Computed values

DFT-r2SCAN gives SnPd5Sc (space group P4/mmm) a plasma frequency of 4.13 eV, a rms Fermi velocity of 7.32 ×10⁵ m/s, a resistivity times mean free path of 22.1 ×10⁻¹⁶ Ω m², a lowest plasma frequency of 4.12 eV, a highest plasma frequency of 4.17 eV and a resistivity times mean free path along best axis of 21.4 ×10⁻¹⁶ Ω m².